HfAg₂CaF₈ (Pmmm) by r2SCAN shifted to the HSE06 gap => a-axis refractive index at 589 nm 1.60, refractive index at 589 nm for light polarized along b 1.61, index of refraction along c at a wavelength of 589 nm 1.60
tetragonal strontium carbide by r2SCAN shifted to the HSE06 gap => refractive index perpendicular to the c axis at 589 nm 1.79, index of refraction along c at a wavelength of 589 nm 2.08
CaO₂Br (C2/m) by r2SCAN shifted to the HSE06 gap => refractive index n for 589 nm light polarised at 4° to the c axis 1.76, refractive index at 589 nm for light polarized along b 1.86, refractive index (589 nm, nearly ⊥ bc plane) 1.87
C13H12ClNO (P21) by r2SCAN+rVV10 shifted to the HSE06 gap => refractive index at 589 nm for light polarized at 33° to a 1.83, refractive index at 589 nm for light polarized along b 2.04, refractive index n for 589 nm light polarised at 23° to the c axis 2.37
RuAcCa₂O₆ (Pc) by r2SCAN shifted to the HSE06 gap => refractive index at 589 nm for light polarized at 50° to a 2.28, refractive index n for 589 nm light polarised at 15° to the c axis 2.31, refractive index at 589 nm for light polarized along b 2.33
C₆H₈Li₂O₄ (P1̄) by r2SCAN+rVV10 shifted to the HSE06 gap => refractive index at 589 nm for light polarized at 25° to a 1.55, refractive index n for 589 nm light polarised at 39° to the c axis 1.58, refractive index at 589 nm for light polarized along b 1.63
AgSn₄P₆O₂₄ (P1̄) by r2SCAN shifted to the HSE06 gap => index of refraction at 34° to the b-axis for a wavelength of 589 nm 1.45, refractive index at 589 nm for light polarized at 27° to a 1.57, index of refraction at 62° to the b-axis for a wavelength of 589 nm 1.66
NbCaF₆ (P1̄) by r2SCAN shifted to the HSE06 gap => refractive index n for 589 nm light polarised at 36° to the c axis 1.46, refractive index at 589 nm for light polarized at 56° to a 1.48, index of refraction at 52° to the b-axis for a wavelength of 589 nm 1.48
CuRbCl₂F (I4/mcm) by r2SCAN shifted to the HSE06 gap => refractive index perpendicular to the c axis at 589 nm 1.84, index of refraction along c at a wavelength of 589 nm 1.93
KSb(NO3)F3 (Pbca) by r2SCAN shifted to the HSE06 gap => a-axis refractive index at 589 nm 1.65, refractive index at 589 nm for light polarized along b 1.66, index of refraction along c at a wavelength of 589 nm 1.67
WCrMg₂O₆ (P1) by r2SCAN+U shifted to the HSE06 gap => refractive index at 589 nm for light polarized at 57° to a 2.29, refractive index n for 589 nm light polarised at 52° to the c axis 2.31, index of refraction at 11° to the b-axis for a wavelength of 589 nm 2.48
CeRb₂Br₄Cl₂ (C2/m) by r2SCAN+rVV10 shifted to the HSE06 gap => refractive index n for 589 nm light polarised at 41° to the c axis 1.91, refractive index at 589 nm for light polarized at 36° to a 1.98, refractive index at 589 nm for light polarized along b 2.03
WVSe₂S₂ (P6̄m2) by r2SCAN+rVV10 shifted to the HSE06 gap => refractive index perpendicular to the c axis at 589 nm 4.36, index of refraction along c at a wavelength of 589 nm 3.42
C₂₆H₂₈CdN₄O₈ (P1̄) by r2SCAN+rVV10 shifted to the HSE06 gap => refractive index (589 nm, nearly ⊥ bc plane) 1.64, index of refraction at 9° to the b-axis for a wavelength of 589 nm 1.76, refractive index n for 589 nm light polarised at 6° to the c axis 1.96
FeRaTeO₆ (P312) by r2SCAN+U shifted to the HSE06 gap => refractive index perpendicular to the c axis at 589 nm 2.06, index of refraction along c at a wavelength of 589 nm 2.02
La3AlCrSe7 (P1) by r2SCAN+rVV10 shifted to the HSE06 gap => a-axis refractive index at 589 nm 1.70, index of refraction at 57° to the b-axis for a wavelength of 589 nm 2.70, refractive index n for 589 nm light polarised at 27° to the c axis 2.71
RbTlSe₂H₂ (I4/m) by r2SCAN+rVV10 shifted to the HSE06 gap => refractive index perpendicular to the c axis at 589 nm 2.61, index of refraction along c at a wavelength of 589 nm 2.50
Rb₂BaPt₂C₈N₈ (P4/mmm) by r2SCAN shifted to the HSE06 gap => refractive index perpendicular to the c axis at 589 nm 1.84, index of refraction along c at a wavelength of 589 nm 1.87
CoYB₅O₁₀ (P2₁/c) by r2SCAN+U shifted to the HSE06 gap => refractive index at 589 nm for light polarized at 13° to a 1.74, refractive index at 589 nm for light polarized along b 1.77, refractive index n for 589 nm light polarised at 53° to the c axis 1.78
SnCa₂S₄ (Pbam) by r2SCAN shifted to the HSE06 gap => a-axis refractive index at 589 nm 2.59, refractive index at 589 nm for light polarized along b 2.78, index of refraction along c at a wavelength of 589 nm 2.63
CsTaSBr4 (C2) by r2SCAN+rVV10 shifted to the HSE06 gap => refractive index n for 589 nm light polarised at 50° to the c axis 2.13, refractive index at 589 nm for light polarized at 30° to a 2.17, refractive index at 589 nm for light polarized along b 2.25
ScI3 (R-3) by r2SCAN shifted to the HSE06 gap + SOC => refractive index perpendicular to the c axis at 589 nm 2.45, index of refraction along c at a wavelength of 589 nm 2.35
LaS₃H₃ (P6₃/m) by r2SCAN shifted to the HSE06 gap => refractive index perpendicular to the c axis at 589 nm 2.17, index of refraction along c at a wavelength of 589 nm 2.20
LaTaN3 (P1) by r2SCAN shifted to the HSE06 gap => refractive index n for 589 nm light polarised at 39° to the c axis 3.08, index of refraction at 27° to the b-axis for a wavelength of 589 nm 3.16, refractive index at 589 nm for light polarized at 51° to a 3.32